r2SCAN gives a (20$\bar{1}$)-oriented surface of X2-LSO (C2/c) (O termination above O) an outward relaxation of surface O atoms relative to the slab center of -0.42 Å.
r2SCAN with HSE06 band edges predicts that O vacancy in Bi7Ta3O18 (C2/m) (site 8j at 0.19 0.2 0.92, in the growth that favours it most) (remark: further charges may be stable; The perfect crystal gains by a distortion that a defect or a carrier set off in another calculation, so it is probably unstable at 0 K, and these numbers are for the undistorted form) has a defect formation energy ΔH$_D$,q (q = +2, E$_F$ = E$_V$) of -3.08 eV, a defect formation energy ΔH$_D$,q (q = +1, E$_F$ = E$_V$) of -0.27 eV and a defect formation energy ΔH$_D$,q (q = 0, E$_F$ = E$_V$) of 2.00 eV.
HSEsol gives Fr$_2$AgAlF$_6$ (R$\bar{3}$m) a heat of formation of -2.90 eV per atom.
r2SCAN+U gives Co$_8$OsO$_4$(SO$_4$)$_7$ (Pm) a heat of formation of -1.42 eV per atom.